| Formula | Symmetry | Method | Magnetic moment [μB/formula unit] |
|---|---|---|---|
| CrV3C2N2 | P-6m2, no. 187 | DFT-PBEsol | 0.49 |